DFT results

Formula  Space group  Case  Theory  Remark  Result
BaY  No. 164  -  r2SCAN  doubtful  Fermi velocity averaged over the Fermi surface 1.973 10⁵ m/s; product of resistivity and electron mean free path along the c direction 39.34 10⁻¹⁶ Ω m²
MoRu  No. 51  -  r2SCAN  doubtful  Fermi velocity averaged over the Fermi surface 3.669 10⁵ m/s
I  I4/mmm  -  r2SCAN  doubtful  Fermi velocity averaged over the Fermi surface 13.57 10⁵ m/s
AuSn  No. 139  -  LAK  doubtful  Fermi velocity averaged over the Fermi surface 11.75 10⁵ m/s
EuNi  No. 63  at the lattice parameters of EuPd  PBEsol  -  Fermi velocity averaged over the Fermi surface 0.423 10⁵ m/s; DOS spin polarization near E$_{F}$ 92.05 %; maximum spin magnetic moment on a single atom 6.554 Bohr magnetons
LaTi$_{2}$Zn  No. 123  -  AM05  -  Fermi velocity averaged over the Fermi surface 2.729 10⁵ m/s
TiAl  No. 11  -  r²SCAN+rVV10+SOC  doubtful  Fermi velocity averaged over the Fermi surface 2.367 10⁵ m/s
NbW$_{2}$Mo  No. 216  -  PBEsol  -  Fermi velocity averaged over the Fermi surface 7.633 10⁵ m/s; shear modulus (VRH average) 123.6 GPa; polycrystalline Young's modulus (Hill) 322.8 GPa; elastic stiffness coefficient c$_{11}$ 483.1 GPa; elastic stiffness coefficient c$_{12}$ 174.1 GPa; elastic stiffness coefficient c$_{44}$ 106.4 GPa
La$_{2}$Ag  No. 139  -  WC  -  Fermi velocity averaged over the Fermi surface 2.739 10⁵ m/s
RuPd$_{3}$  No. 221  -  LDA  doubtful  Fermi velocity averaged over the Fermi surface 3.231 10⁵ m/s
RhCu$_{3}$  No. 25  -  AM05  doubtful  Fermi velocity averaged over the Fermi surface 3.525 10⁵ m/s
TiWB$_{2}$  No. 38  -  PBEsol  doubtful  Fermi velocity averaged over the Fermi surface 4.659 10⁵ m/s
TiNbAl2  Fm-3m  on the lattice of TiNbRu2  SCAN  -  Fermi velocity averaged over the Fermi surface 4.124 10⁵ m/s
Au$_{3}$Cu  No. 221  -  PBEsol  -  Fermi velocity averaged over the Fermi surface 8.201 10⁵ m/s